First-principles data

an amorphous solid of 10.0% Ga, 30.0% Ge, 60.0% Se by atoms / r²SCAN+rVV10 (remark: a learned potential made the glass) / density 4.57 g/cm³